Compound	Space group	System	Theory	Remark	Result
Mg0.25Co0.75F2	P4_2/mnm, no. 136	random solid solution	r²SCAN+U	-	energy of formation -2.73 eV per atom
monoclinic Hf4Mn3Ni	P2/m, no. 10	-	r2SCAN	-	net moment 0.00 μB per atom
monoclinic SrLa8Ir4	C2/m, no. 12	-	r2SCAN	metallic, and in good metals electrons carry most of the heat	bulk over shear modulus 2.72; longitudinal sound speed 2.69 km/s; transverse sound speed 1.34 km/s; mean sound speed 1.50 km/s; Debye temperature 135 K; minimum lattice thermal conductivity 0.27 W/(m K)
Ni8Sn	I4/mmm	+3% biaxial strain in the (001) plane, other dimensions held	HSE03	doubtful: it relaxed to a cell whose proportions differ from the given one's by over 8%	density of states within about 0.2 eV of the Fermi level 0.464 states/eV per atom; spin polarisation near the Fermi level -46.98 %; largest spin moment on one atom 0.834 μB; energy relative to the unstrained cell 22.82 meV/atom; mean in-plane stress, positive in tension 8.887 GPa
K2InBiBr6	R3	-	HSE06	-	theoretical widest gap near the Fermi level 2.610 eV; theoretical gap between filled and empty levels 2.610 eV
orthorhombic Cd4OS3	Pmn2_1, no. 31	-	r²SCAN with spin–orbit coupling	The undoped crystal's own electrons and holes change the coefficient by 10 μV/K or more up to 10¹⁸ per cm³ at 900 K, and the second set's often at heavier doping and lower temperature too. Those values hang on the gap, and on giving electrons and holes the same relaxation time. r2SCAN usually makes a gap too narrow. HSE06 gives these bands a gap of 1.77 eV	undoped carriers of each sign (600 K) 4.6e+14 per cm³; undoped carriers of each sign (900 K) 3.9e+16 per cm³
tetragonal TiPd9Al2	P4/mmm, no. 123	neutral point defect V_{Pd} (site 2 of 4), 48-atom cell	MGGAC	-	density of states within about 0.4 eV of the Fermi level 0.490 states/eV per atom
InAsSe3	Cmc21	-	HSE06 with spin–orbit coupling	-	undoped Seebeck coefficient (600 K) -392 μV/K; undoped Seebeck coefficient (900 K) -272 μV/K
PaSc3	P63/mmc	no spin	r2SCAN	-	energy of formation 0.20 eV per atom
tetragonal Ga2AlSb3	I-4m2, no. 119	at 600 K	r²SCAN+rVV10	-	lattice thermal conductivity (a) 16 W/(m K); lattice thermal conductivity (b) 16 W/(m K); lattice thermal conductivity (c) 12 W/(m K)
Bi2O(SO4)	C2/m	-	r²SCAN+rVV10	-	energy of formation -1.18 eV per atom
trigonal Nb2Fe	P-3m1, no. 164	double counting: fixed, bands: r2scan, kelvin: 600	r²SCAN+DMFT at 600 K with a fixed double counting, paramagnetic	-	paramagnet's gap by DMFT 0.0 eV; mass enhancement by DMFT 1.30; electronic heat capacity coefficient γ by DMFT, per formula unit 4.9 mJ/(mol K²); paramagnet's largest lasting local moment along one axis by DMFT 0.30 μB; largest instantaneous local moment along one axis by DMFT 1.77 μB
amorphous In40Al26Sn21Zn13 oxide	-	-	r²SCAN+rVV10	a learned potential made the glass	density 5.893 g/cm³; Young's modulus 116.700 GPa; mean coordination of the cations 5.225; mean bond length 2.041 Å; formation energy -2.115 eV/atom
orthorhombic gold(I) bromide (AuBr)	Cmme, no. 67	-	LDA	-	lowest optical phonon at the zone centre (negative if imaginary) 40.00 cm⁻¹
InCmCl6	C2	-	HSE06	-	theoretical least direct gap 4.64 eV; theoretical band gap with spin-orbit coupling 4.34 eV
GaHf3N2	P63/mmc	-	Ziman's formula (on r²SCAN's electron-phonon coupling, with PBEsol's spin-orbit correction)	-	rise of the phonon-limited resistivity with temperature at 300 K in r2SCAN, with any correction for spin-orbit coupling 0.397 % per K
La2MoO6	I-42m	-	r2SCAN	-	mean Bader basin volume (La) 19.9 Å³; mean Bader basin volume (Mo) 11.0 Å³; mean Bader basin volume (O) 16.4 Å³
orthorhombic BaCaMnSe3	Cmcm, no. 63	-	r²SCAN+rVV10	-	energy above hull 24 meV/atom; cohesive energy 4.55 eV/atom; density 4.72 g/cm³
orthorhombic BaVO3Cl	Pnma, no. 62	hole-type charge carriers	HSE06 with spin–orbit coupling	-	highest power factor over relaxation time (300 K) 11 ×10¹⁰ W/(m K² s); highest power factor over relaxation time (600 K) 11 ×10¹⁰ W/(m K² s); highest power factor over relaxation time (900 K) 10 ×10¹⁰ W/(m K² s)
tetragonal Ti2RhSi2	P4/mbm, no. 127	-	r2SCAN	doubtful	resistivity at 300 K 80.9 μΩ cm
tetragonal Sr5Sn3	I4/mcm, no. 140	-	r²SCAN with spin–orbit coupling	The undoped crystal's own electrons and holes change the coefficient by 10 μV/K or more up to 10²¹ per cm³ at 300 K, up to 10²¹ at 600 K and up to 10²¹ at 900 K, and the second set's often at heavier doping and lower temperature too. Those values, of which some even have their sign reversed, hang on the overlap, and on giving electrons and holes the same relaxation time. r2SCAN can close a real gap. HSE06 gives these bands no gap	undoped conductivity over relaxation time (300 K) 7.3 ×10¹⁸ per Ω m s; undoped conductivity over relaxation time (600 K) 12 ×10¹⁸ per Ω m s; undoped conductivity over relaxation time (900 K) 17 ×10¹⁸ per Ω m s
tetragonal Ti6Sn2O (111) surface	I4/mmm, no. 139	-	r2SCAN	-	surface energy 1.42 J/m²
KNiBr3	Pnma	-	r²SCAN+U+rVV10	-	net moment 0.00 μB per atom
Fr3GeF7	P4/mbm	-	r2SCAN	-	electrons per atom (filled shells, Ge 4s) 0.5; band centre from the valence band top (filled shells, Ge 4s) -8.00 eV; electrons per atom (filled shells, Ge 4p) 0.7; band centre from the valence band top (filled shells, Ge 4p) -5.24 eV; electrons per atom (filled shells, F 2p) 5.7; band centre from the valence band top (filled shells, F 2p) -2.86 eV
Sr4Zn2Ga	R-3m	-	r2SCAN	-	mean Bader charge (Sr) 1.18 e; mean Bader charge (Zn) -1.57 e; mean Bader charge (Ga) -1.57 e
hexagonal Zr5CuSn3	P6_3/mcm, no. 193	-	r2SCAN	-	field gradient Vzz (Cu) 0.54 ×10²¹ V/m²; field gradient's asymmetry (Cu) 0.00; quadrupole coupling size (Cu) 2.85 MHz; highest NQR line (Cu) 1.43 MHz; field gradient Vzz (Sn) 8.47 ×10²¹ V/m²; field gradient's asymmetry (Sn) 0.83
Ti2NiGa2	P4/mbm	-	r2SCAN	-	resistivity times mean free path along worst axis 32.7 ×10⁻¹⁶ Ω m²
SrCuGa3	Cmcm	-	r2SCAN	-	absorption of a small sphere in water (400 to 700 nm) 19 μm²/μm³; absorption of a small sphere in water (700 to 1350 nm) 5.1 μm²/μm³
tetragonal MgPd2Ga2	P4/mbm, no. 127	-	r2SCAN	-	reflectance (450 nm) 63 %; reflectance (550 nm) 62 %; reflectance (633 nm) 62 %; reflectance (650 nm) 62 %
tetragonal Ta2CoB2	P4/mbm, no. 127	no spin	r2SCAN	-	energy of formation -0.63 eV per atom
ZrPtGe	P-62m	-	r2SCAN	-	density 11.54 g/cm³; mean distance to the nearest neighbour 2.626 Å; lattice constant a 6.746 Å; lattice constant c 3.932 Å; mean distance from the Pt site to its 12 nearest neighbours 2.905 Å
tetragonal La2AgAu2	P4/mbm, no. 127	-	r2SCAN	-	colour CIELAB (L*) 77; colour CIELAB (a*) 3; colour CIELAB (b*) 14; colour CIELAB (C*) 15